When Sn3STe2 (space group I4/mmm, No. 139) is calculated with DFT (PBEsol), the unit cell volume is 344.8 Å³ and the number of formula units Z is 2.
We ran PET-MAD-S 1.6 (machine-learned potential) on Rb2NbSeI2Br3 (space group Fmm2, No. 42) and found that its unit cell volume is 1283 Å³ and its number of atoms in the cell is 36.
We ran r2SCAN meta-GGA on Ga4GeSb2Se (space group I-42m, No. 121) and found that its unit cell volume is 421.3 Å³ and its number of formula units Z is 2.
When BaAl2ZrO6 (barium aluminum zirconium oxide) (space group I-42m, No. 121) is calculated with r2SCAN meta-GGA, the unit cell volume is 214.5 Å³ and the number of formula units Z is 2.
We ran MACE-MPA-0+D3(BJ) (machine-learned potential) on Li2AlBS4 (space group I-4, No. 82) and found that its volume of the unit cell is 268.9 Å³ and its number of atoms in the cell is 16.
When CrReS4 (space group P2/m) is calculated with DFT (PBEsol), the unit cell volume is 87.55 Å³, the number of atoms in the cell is 6 and the volume per atom is 14.59 Å³.
We ran r2SCAN meta-GGA on intermetallic FeBe3 (space group P4/mmm, No. 123) (remark: not the ground state) and found that its unit cell volume (4 atoms) is 34.09 Å³ and its volume per atom is 8.522 Å³.
When perovskite CsCaH3 (space group Pm-3m, No. 221) is calculated with DFT-LDA, the conventional cell volume (Z = 1) is 89.54 Å³.